Calculated properties

compound; symmetry; system; method; remark; result
TaAg3Ca2O6; C2/m; at 300 K; r2SCAN; -; "lattice thermal conductivity 7.8 W/m·K; lattice thermal conductivity κl in the absence of isotopic disorder 7.8 W/m·K; κ_lat (grain size 100 nm) 4.5 W/m·K; lattice thermal diffusivity 3.5 mm²/s; volumetric specific heat at constant volume 2.21 MJ/(m³ K); mode-heat-capacity-weighted average anharmonic linewidth as a percentage of frequency 2.4"
CdAg2SiTe3S; Cm; at 300 K; r²SCAN+rVV10; -; "κL along a 0.62 W/m·K; phonon thermal conductivity along b 0.57 W/m·K; lattice thermal conductivity κl in the c direction 0.58 W/m·K"
MgSnAsP; Cc; at 600 K; r²SCAN+rVV10; -; "κL along a 5.7 W/m·K; phonon thermal conductivity along b 5.1 W/m·K; lattice thermal conductivity κl in the c direction 6.4 W/m·K"
TaEuNaKO5; P4/nmm; at 300 K; r2SCAN; -; "lattice thermal conductivity 3.1 W/m·K; lattice thermal conductivity κl in the absence of isotopic disorder 3.1 W/m·K; κ_lat (grain size 100 nm) 2.2 W/m·K; lattice thermal diffusivity 1.4 mm²/s; volumetric specific heat at constant volume 2.28 MJ/(m³ K); mode-heat-capacity-weighted average anharmonic linewidth as a percentage of frequency 3.6"
Pd4TiZr2Sb4; I-42m; at 300 K; r2SCAN; -; "lattice thermal conductivity 8.3 W/m·K; lattice thermal conductivity κl in the absence of isotopic disorder 8.4 W/m·K; κ_lat (grain size 100 nm) 4.1 W/m·K; lattice thermal diffusivity 4.7 mm²/s; volumetric specific heat at constant volume 1.77 MJ/(m³ K); mode-heat-capacity-weighted average anharmonic linewidth as a percentage of frequency 0.52"
Ca3As2P; P-62m; at 600 K; r²SCAN+rVV10; -; "lattice thermal conductivity 2.4 W/m·K; lattice thermal conductivity κl in the absence of isotopic disorder 2.4 W/m·K; κ_lat (grain size 100 nm) 1.8 W/m·K; lattice thermal diffusivity 1.5 mm²/s; volumetric specific heat at constant volume 1.61 MJ/(m³ K); mode-heat-capacity-weighted average anharmonic linewidth as a percentage of frequency 3.0"
Ba7FeB6O18; R-3; at 300 K; r²SCAN+U; "metallic, and in good metals electrons carry most of the heat; the lattice part leaves out scattering by electrons, so may be too high"; "lattice thermal conductivity 1.0 W/m·K; lattice thermal conductivity κl in the absence of isotopic disorder 1.0 W/m·K; κ_lat (grain size 100 nm) 0.90 W/m·K; lattice thermal diffusivity 0.52 mm²/s; volumetric specific heat at constant volume 1.99 MJ/(m³ K); mode-heat-capacity-weighted average anharmonic linewidth as a percentage of frequency 3.7"
HfBa2O4; I4/mmm; at 300 K; r2SCAN; -; "lattice thermal conductivity 4.5 W/m·K; lattice thermal conductivity κl in the absence of isotopic disorder 4.6 W/m·K; κ_lat (grain size 100 nm) 3.2 W/m·K; lattice thermal diffusivity 2.1 mm²/s; volumetric specific heat at constant volume 2.13 MJ/(m³ K); mode-heat-capacity-weighted average anharmonic linewidth as a percentage of frequency 3.0"
Li2BaSiSe4; I-42m; at 600 K; r²SCAN+rVV10; -; "κL along a 1.5 W/m·K; phonon thermal conductivity along b 1.5 W/m·K; lattice thermal conductivity κl in the c direction 1.3 W/m·K"
Ni3Ti-type Pd3Ti; -; at 600 K; r2SCAN; "metallic, and in good metals electrons carry most of the heat; by r2SCAN, their part is 20 W/(m K) at 300 K; the lattice part leaves out scattering by electrons, so may be too high"; "κL along a 2.2 W/m·K; phonon thermal conductivity along b 2.2 W/m·K; lattice thermal conductivity κl in the c direction 2.0 W/m·K"
Cs3SbO3; P213; at 300 K; r²SCAN+rVV10; -; "lattice thermal conductivity 0.70 W/m·K; lattice thermal conductivity κl in the absence of isotopic disorder 0.70 W/m·K; κ_lat (grain size 100 nm) 0.59 W/m·K; lattice thermal diffusivity 0.51 mm²/s; volumetric specific heat at constant volume 1.39 MJ/(m³ K); mode-heat-capacity-weighted average anharmonic linewidth as a percentage of frequency 5.6"
PtCuF6; Cc; at 600 K; r2SCAN; -; "lattice thermal conductivity 1.7 W/m·K; lattice thermal conductivity κl in the absence of isotopic disorder 1.7 W/m·K; κ_lat (grain size 100 nm) 1.5 W/m·K; lattice thermal diffusivity 0.51 mm²/s; volumetric specific heat at constant volume 3.28 MJ/(m³ K); mode-heat-capacity-weighted average anharmonic linewidth as a percentage of frequency 7.1"
wolframite-type MoNiO4; P2/c; at 300 K; r²SCAN+U; -; "κL along a 7.7 W/m·K; phonon thermal conductivity along b 6.1 W/m·K; lattice thermal conductivity κl in the c direction 12 W/m·K"
Y2CS; R-3m; at 600 K; r2SCAN; -; "lattice thermal conductivity 5.6 W/m·K; lattice thermal conductivity κl in the absence of isotopic disorder 5.6 W/m·K; κ_lat (grain size 100 nm) 4.4 W/m·K; lattice thermal diffusivity 2.7 mm²/s; volumetric specific heat at constant volume 2.10 MJ/(m³ K); mode-heat-capacity-weighted average anharmonic linewidth as a percentage of frequency 3.4"
ZrTaVO6; P42nm; at 300 K; r²SCAN+U; -; "lattice thermal conductivity 7.3 W/m·K; lattice thermal conductivity κl in the absence of isotopic disorder 7.3 W/m·K; κ_lat (grain size 100 nm) 4.9 W/m·K; lattice thermal diffusivity 2.7 mm²/s; volumetric specific heat at constant volume 2.71 MJ/(m³ K); mode-heat-capacity-weighted average anharmonic linewidth as a percentage of frequency 2.4"
BiCoO(PO4); P21/c; at 600 K; r²SCAN+U; -; "κL along a 1.4 W/m·K; phonon thermal conductivity along b 1.3 W/m·K; lattice thermal conductivity κl in the c direction 1.4 W/m·K"